Simulation summary

With HSE06, we obtain for GeKLi3O4 in P-1 a high-frequency relative permittivity of 2.69, an index of refraction of 1.64, an optical birefringence of 0.008, a sub-gap reflectivity R of 0.059 and an electronic part of the polarisability (αel) of 8.80 Å³ per formula unit.
With r2SCAN, we obtain for CaLaO6SbSr in Pc a high-frequency relative permittivity of 3.81, an ionic permittivity of 13.1, an index of refraction of 1.95, an optical birefringence of 0.026, a sub-gap reflectivity R of 0.104 and an electronic part of the polarisability (αel) of 16.3 Å³ per formula unit.
With HSE06, we obtain for AsCdGePSn in P1 a high-frequency relative permittivity of 16.3, an index of refraction of 4.04, an optical birefringence of 0.370, a sub-gap reflectivity R of 0.364 and an electronic part of the polarisability (αel) of 24.1 Å³ per formula unit.
Calculations on La2O6RhY in P21/c with HSE06 yield a high-frequency relative permittivity of 4.76, an index of refraction of 2.18, an optical birefringence of 0.035, a sub-gap reflectivity R of 0.138 and an electronic part of the polarisability (αel) of 18.3 Å³ per formula unit.
With HSE06, we obtain for Ag2MgS4Ti in I-4 a high-frequency relative permittivity of 5.87, an index of refraction of 2.42, an optical birefringence of 0.079, a sub-gap reflectivity R of 0.173 and an electronic part of the polarisability (αel) of 26.8 Å³ per formula unit.
Calculations on CuInSSe2Zr in Cmcm with r2SCAN yield a high-frequency relative permittivity of 13.6, an ionic permittivity of 46.1, an index of refraction of 3.69, an optical birefringence of 0.309, a sub-gap reflectivity R of 0.329 and an electronic part of the polarisability (αel) of 25.9 Å³ per formula unit.
Calculations on Na3VO4·3H2O in R3 with HSE06 yield a high-frequency relative permittivity of 2.58, an index of refraction of 1.61, an optical birefringence of 0.032, a sub-gap reflectivity R of 0.054 and an electronic part of the polarisability (αel) of 13.0 Å³ per formula unit.
With HSE06, we obtain for Cr3O8 in C2/m a high-frequency relative permittivity of 5.58, an index of refraction of 2.36, an optical birefringence of 0.590, a sub-gap reflectivity R of 0.164 and an electronic part of the polarisability (αel) of 19.7 Å³ per formula unit.